Simulation summary

DFT-r2SCAN predicts that SrMoON2 [P1] has a barrier height for polarisation switching, upper bound of 184 meV per atom, a polar well depth ΔE per atom (upper bound) of 184 meV per atom, an ideal polarisation reversal field (upper limit) of 169 MV/cm and an energy of the nonpolar reference structure relative to the polar phase of 184 meV per atom.
DFT-r2SCAN gives Ge2ON2 [Cmc21] a barrier height for polarisation switching, upper bound of 618 meV per atom, an ideal polarisation reversal field (upper limit) of 579 MV/cm and an energy of the nonpolar reference structure relative to the polar phase of 618 meV per atom.
DFT-r2SCAN predicts that NaBa3Sm3Si6O20 [Ama2] (remark: 4f levels left out) has a barrier height for polarisation switching, upper bound of 164 meV per atom, a polar well depth ΔE per atom (upper bound) of 164 meV per atom, an ideal polarisation reversal field (upper limit) of 853 MV/cm and an energy of the nonpolar reference structure relative to the polar phase of 164 meV per atom.
DFT-r2SCAN gives YAl7N8 (yttrium aluminum nitride) [Cm] a barrier height for polarisation switching, upper bound of 284 meV per atom, a polar well depth ΔE per atom (upper bound) of 164 meV per atom, an ideal polarisation reversal field (upper limit) of 163 MV/cm and an energy of the nonpolar reference structure relative to the polar phase of 233 meV per atom.
DFT-r2SCAN gives Ca2BiVO6 (calcium bismuth vanadium oxide) [Cmc2_1] a barrier height for polarisation switching, upper bound of 151 meV per atom, a polar well depth ΔE per atom (upper bound) of 151 meV per atom, an ideal polarisation reversal field (upper limit) of 480 MV/cm and an energy of the nonpolar reference structure relative to the polar phase of 151 meV per atom.
DFT-r2SCAN gives InB3O6 [C2] a barrier height for polarisation switching, upper bound of 610 meV per atom, an ideal polarisation reversal field (upper limit) of 189 MV/cm and an energy of the nonpolar reference structure relative to the polar phase of 610 meV per atom.
DFT-r2SCAN predicts that Na6ZnS4 (sodium zinc sulfide) [P6_3mc] has a barrier height for polarisation switching, upper bound of 60.4 meV per atom, a polar well depth ΔE per atom (upper bound) of 60.4 meV per atom, an ideal polarisation reversal field (upper limit) of 164 MV/cm and an energy of the nonpolar reference structure relative to the polar phase of 60.4 meV per atom.
r²SCAN+U gives aeschynite-type YCrWO6 a barrier height for polarisation switching, upper bound of 140 meV per atom, a polar well depth ΔE per atom (upper bound) of 140 meV per atom and an energy of the nonpolar reference structure relative to the polar phase of 140 meV per atom.
DFT-r2SCAN predicts that Ca2GeP2 [Cmc2_1] has a barrier height for polarisation switching, upper bound of 100 meV per atom, a polar well depth ΔE per atom (upper bound) of 100 meV per atom and an energy of the nonpolar reference structure relative to the polar phase of 100 meV per atom.